Simulation summary

SrSb2F10 in Cc by r2SCAN+rVV10 shifted to the HSE06 gap -> long-wavelength refractive index 1.55, electronic dielectric constant 2.41, 589 nm refractive index 1.57, optical anisotropy Δn in the long-wavelength limit 0.030, optical anisotropy Δn (589 nm) 0.034, Vd 48